DFT results

1. GdBi2O4At in P4/mmm: r²SCAN total spin moment 0.00 μB per formula unit
2. Ru3Si in Fm-3m: HSE total spin moment 3.83 μB per formula unit
3. Fe2Ir2O7 in Fd-3m: r²SCAN (remark: another spin order may be lower) total spin moment 10.90 μB per formula unit
4. YScIn in P63/mmc: r²SCAN+rVV10 total spin moment 0.85 μB per formula unit
5. Cu3PS4 in Pmn21: r²SCAN+rVV10 total spin moment 0.00 μB per formula unit
6. Ba4Pt2HfTiO12 in P63mc: r²SCAN+rVV10 total spin moment 0.00 μB per formula unit
7. GeSiS4 in I-4: r²SCANh total spin moment 0.00 μB per formula unit
8. Bi3PdTa12O36 in P1: r²SCAN (remark: the magnetic order is undecided) total spin moment 3.00 μB per formula unit